Simulation summary

formula & case & theory & electron effective mass [electron masses] & observed \\
\hline
CaO & +3.6% biaxial strain in the (001) plane, other dimensions held & r2SCAN & 0.59 & unstrained CaO (phase not stated): electron mass 0.68 m_e (700 to 800 K, polaron, Hall mobility) \\